Calculated properties

We ran r²SCAN on CuAl2-type Zr2Ni and found that its electron phonon coupling lambda is 0.77, its three lowest branches share of lambda is 41 %, its superconducting temperature is 4.4 K, its superconducting temperature anisotropic is 4.6 K, its superconducting temperature by McMillan's formula is 4.8 K and its superconducting temperature by Allen and Dynes formula is 5.0 K. As measured, Zr2Ni (I4/mcm) has a superconducting temperature of 1.52 K.